## Zn2SiO5 in Imm2, no. 44
r2SCAN results
electron mass (along b): 0.52 m_e
electron mass (along a): 0.52 m_e
electron mass (along c): 0.57 m_e

## GdMo2SbO9 in C2/c, no. 15
r2SCAN results
electron mass (at 8° from [10−1]): 2.3 m_e
electron mass (at 5° from [101]): 3.5 m_e
electron mass (along b): 4.0 m_e

## K3Tl(SO4)2 in P-3m1
r2SCAN results
electron mass (in the ab plane): 1.2 m_e
electron mass (along c): 2.3 m_e

## NdScO3 (neodymium scandate) in Pnma, no. 62
r2SCAN results
electron mass (along b): 1.2 m_e
electron mass (along a): 2.4 m_e
electron mass (along c): 3.0 m_e

## Mn2Ti3W(PO4)6 in R3, no. 146
r2SCAN+U results
electron mass (along c): 38 m_e

## CaNb2F12 in C2, no. 5
r2SCAN+rVV10 results
electron mass (at 3° from c): 13 m_e

## Ca4Cu3Zn2As5 in P63/mmc, no. 194
r2SCAN results
electron mass (in the ab plane): 0.13 m_e
electron mass (along c): 22 m_e

## Sm3GaO6 in Cmc21, no. 36
r2SCAN results
electron mass (along a): 0.47 m_e
electron mass (along c): 0.49 m_e
electron mass (along b): 0.50 m_e

## Hg3PuO2F6 in Cmmm, no. 65
r2SCAN+rVV10 results
electron mass (along c): 5.0 m_e
electron mass (along b): 24 m_e
electron mass (along a): 35 m_e

## V3Ni5Sb5 in C2, no. 5
r2SCAN results
electron mass (along b): 1.4 m_e
electron mass (at 11° from c): 2.0 m_e
electron mass (at 11° from the normal to the bc plane): 14 m_e

## Mn2HfF8 in C2/m, no. 12
r2SCAN+U results
electron mass (at 18° from c): 0.62 m_e
electron mass (along b): 0.63 m_e
electron mass (at 18° from the normal to the bc plane): 0.64 m_e

## NaAu(IO3)4 in P21/c, no. 14
r2SCAN results
electron mass (at 3° from the normal to the bc plane): 2.9 m_e
electron mass (at 3° from c): 22 m_e

## C10H20I2Si2 in P-1, no. 2
r2SCAN+rVV10 results
electron mass (along a): 4.0 m_e
electron mass (along b): 22 m_e

## BaB4O6F2 in P21/c, no. 14
r2SCAN results
electron mass (along b): 0.53 m_e
electron mass (at 15° from [10−1]): 0.67 m_e
electron mass (at 25° from [101]): 0.78 m_e

## Zr2ON2 in P1, no. 1
r2SCAN results
electron mass (at 19° from [101]): 0.66 m_e
electron mass (at 17° from [10−1]): 0.71 m_e
electron mass (at 15° from the normal to the ac plane): 0.81 m_e

## BaIrF6 (barium hexafluoroiridate(IV)) in R-3, no. 148
r2SCAN results
electron mass (in the ab plane): 34 m_e
electron mass (along c): 23 m_e

## Sm2US5 in Pnma, no. 62
r2SCAN results
electron mass (along b): 0.78 m_e
electron mass (along a): 0.81 m_e
electron mass (along c): 1.1 m_e

## Ba2Sr2La2Cu6O13 in Fmm2, no. 42
r2SCAN results
electron mass (along a): 0.60 m_e
electron mass (along b): 0.77 m_e
electron mass (along c): 21 m_e

## RbMgCrF6 in Imma, no. 74
r2SCAN+U results
electron mass (along b): 0.89 m_e

## InAsSe3 in C2/m, no. 12
r2SCAN+rVV10 results
electron mass (along b): 0.13 m_e
electron mass (at 9° from the normal to the bc plane): 0.37 m_e
electron mass (at 9° from c): 4.7 m_e

## CeCmV2O8 in I-4m2
r2SCAN+U results
electron mass (in the ab plane): 1.3 m_e
electron mass (along c): 0.71 m_e

## MnTiV2O6 in P1, no. 1
r2SCAN+U results
electron mass (at 18° from [10−1]): 3.6 m_e
electron mass (at 14° from [111]): 6.6 m_e
electron mass (at 24° from the normal to the ac plane): 13 m_e

## β-manganese dioxide
r2SCAN+U results
electron mass (in the ab plane): 0.29 m_e
electron mass (along c): 1.7 m_e

## Be2As2O7 in C2/c
r2SCAN results
electron mass (at 8° from c): 0.54 m_e
electron mass (at 8° from the normal to the bc plane): 0.57 m_e
electron mass (along b): 0.64 m_e